tetragonal CoRh2Sb by DFT (r2SCAN) -> unit cell volume (8 atoms) 116.6 Å³